First-principles data

When Pa2SrS6 (space group P-31m) is calculated with r2SCAN+rVV10, the average electron effective mass is 8.90 m₀.